LDA (VWN) gives rhombohedral As₂PbTe₄ [R-3m, rhombohedral] (on the lattice of GeAs2Te4) a computed VBM–CBM gap of 0.3 eV.
r²SCAN predicts that trigonal strontium rhodium iridium phosphide (SrRhIrP₂) [P3₂21, trigonal] has a computed VBM–CBM gap of 0.4 eV.
HSE06 predicts that monoclinic B₁₂H₁₂Mn [C2/m, monoclinic] has a computed VBM–CBM gap of 5.0 eV.
HSE06 gives RaPd2S4 [P21/m] a computed VBM–CBM gap of 1.8 eV.
HSE06+D3 gives triclinic mercury gallium chloride (HgGaCl₄) [P-1, triclinic] (+1.2% uniaxial strain along [100]) a computed VBM–CBM gap of 4.0 eV.
r²SCAN gives ZnB2GeO6 [R-3] a computed VBM–CBM gap of 4.8 eV.
r²SCAN predicts that monoclinic thallium silver beryllium chloride (TlAgBe₂Cl₆) [C2/c, monoclinic] has a computed VBM–CBM gap of 4.3 eV.
r²SCAN predicts that tetragonal SeSi₂TeZr₂ [P4mm, tetragonal] has a computed VBM–CBM gap of 0.0 eV.
r2SCAN-L gives cubic Pd-Au-In compound PdAu₂In [Fm-3m, cubic] a computed VBM–CBM gap of 0.0 eV.
r²SCAN gives tetragonal calcium chromium carbide (CaCr₄C₄) [I4/m, tetragonal] a computed VBM–CBM gap of 0.0 eV.
HSE06 gives trigonal Al₂AsSb [P3m1, trigonal] (-1.2% biaxial strain in the (10-10) plane) a computed VBM–CBM gap of 0.8 eV.
HSE06 predicts that rhombohedral calcium silver telluride (CaAg₃Te₃) [R-3, rhombohedral] has a computed VBM–CBM gap of 0.0 eV.
r2SCAN+rVV10 predicts that monoclinic silver indium zirconium telluride (AgInZrTe₄) [C2, monoclinic] has a computed VBM–CBM gap of 0.0 eV.
r²SCAN predicts that orthorhombic Ta-Ni compound Ta₂Ni₅ [Ibam, orthorhombic] has a computed VBM–CBM gap of 0.0 eV.
HSE06 gives CoNi2Cu [P4/mmm] a computed VBM–CBM gap of 0.0 eV.
HSE06 predicts that monoclinic O₈Se₂Sm₃Ti₃ [P2₁/m, monoclinic] (remark: 4f levels left out) has a computed VBM–CBM gap of 1.6 eV.
DD-r2SCANH gives Cs3Bi2Br9 [P-3m1] (+3% biaxial strain in the (0001) plane) a computed VBM–CBM gap of 4.4 eV. When unstrained Cs3Bi2Br9 (P-3m1) is measured, the band gap is 2.5 eV.
HSE06 gives hexagonal calcium beryllium oxide (CaBe₃O₄) [P-62c, hexagonal] a computed VBM–CBM gap of 5.5 eV.
LDA predicts that fcc argon [Fm-3m, cubic] (at 1.5 GPa) has a computed VBM–CBM gap of 8.3 eV. Experimentally, Ar (solid, Fm-3m) at ambient pressure has a band gap of 14.17 eV (exciton absorption spectrum).
HSE06 predicts that monoclinic calcium manganese oxide (Ca₂Mn₃O₈) [C2/m, monoclinic] has a computed VBM–CBM gap of 3.5 eV.
HSE06 predicts that monoclinic Ag₂Br₂ClRb [P2₁/m, monoclinic] has a computed VBM–CBM gap of 3.0 eV.
HSE06 predicts that scheelite-type Mo₂NaNdO₈ (remark: 4f levels left out) has a computed VBM–CBM gap of 4.8 eV.
r²SCAN gives orthorhombic lanthanum monoxide (LaO) [Fddd, orthorhombic] a computed VBM–CBM gap of 0.0 eV. In the lab, LaO (NaCl type, Fm-3m) shows a band gap of 0 eV (metallic, no gap).
M06-SX gives monoclinic lead(II) telluride (PbTe) [P2₁/m, monoclinic] (at 1.5 GPa) a computed VBM–CBM gap of 1.2 eV. As measured, PbTe (phase not stated) at ambient pressure has a band gap of 0.32 eV (290 K, direct, at L point).